Tl2Pt3SeS3 (P-1) / HSE06 / theoretical VBM–CBM gap: 0.85 eV
RbLuF4 (P-6) / r2SCAN / formation enthalpy: -3.85 eV atom⁻¹